compound  space group  system  theory  (11$\bar{2}$0) out-of-plane strain [%]
Rb$_{2}$LiAlF$_{6}$  P$\bar{3}$m1, no. 164  under biaxial strain of -2% in the (11$\bar{2}$0) plane  DFT-HSE06  0.948
titanium aluminium carbide 312 (Ti$_{3}$AlC$_{2}$)  P6$_{3}$/mmc, no. 194  under biaxial strain of -1% in the (11$\bar{2}$0) plane  DFT-r2SCAN  0.421
hexagonal Laves phase Mn2Co3Ge  P63/mmc  -1% biaxial strain in the (11-20) plane  DFT-r2SCAN  0.689
Zr$_{3}$O  R$\bar{3}$c, no. 167  under biaxial strain of +2% in the (11$\bar{2}$0) plane  DFT-r2SCAN  -2.035
In$_{3}$BN$_{3}$P  P3m1, no. 156  under biaxial strain of -2% in the (11$\bar{2}$0) plane  DFT-r2SCAN  1.666